Calculated properties

r²SCAN gives LiCaPaF8 (space group I-4) a mean atomic volume of 14 A^3/atom. SevenNet-0 (machine-learned potential) predicts that NbW7 (space group P4/mmm) (+2.4% uniaxial strain along [110]) has an elastic strain energy of 3.615 meV/atom and a longitudinal stress in uniaxial tension (+) or compression (−) of 2.953 GPa. r2SCAN+U gives monoclinic CaCrSi2O6 (space group #15) an enthalpy of formation of -3.0 eV atom⁻¹. r²SCAN gives CaMg2WN4 (space group Pmn21) a Vzz(Ca) of -2.47 ×10²¹ V/m², an asymmetry parameter of the electric field gradient at Ca of 0.11, a Ca quadrupolar coupling constant CQ (absolute value) of 2.44 MHz, a Ca NQR frequency ν_NQR (highest line) of 0.522 MHz, a Vzz(Mg) of 0.62 ×10²¹ V/m² and an asymmetry parameter of the electric field gradient at Mg of 0.19. r²SCAN predicts that rhombohedral MgGa2O4 (space group #160) (remark: signs depend on the cell's orientation) has a second-order non-linear optical coefficient d33 of 1.58 pm/V, a second-order non-linear optical coefficient d22 of 1.24 pm/V and a second-order non-linear optical coefficient d31 of -0.50 pm/V. r2SCAN with HSE06 band edges predicts that an AuSb2/SiGe(110) Schottky contact (remark: this method failed its lab check) has an electron injection barrier of 0.84 eV and a hole injection barrier of 0.19 eV. HSE gives a neutral Sb vacancy (V_{Sb}) (site 3 of 7) in monoclinic In4Al3Sb7 (space group #8) (periodic cell with 42 atoms) a calculated maximum bandgap in the neighbourhood of the Fermi energy of 0.606 eV and a calculated E_LUMO − E_HOMO of 0.000 eV. evGW0@r2SCAN gives trigonal GeSi2 (space group #164) ((0001)-plane biaxial strain: +3%) a calculated lowest direct band-gap energy E_dir of 1.221 eV.